Computed values

amorphous Ti53Ga30Si17 oxide by r2SCAN+rVV10 (remark: a learned potential made the glass; this method failed its lab check; its conductivities tend to be low) → κ_AF(600 K) 1.12 W/m·K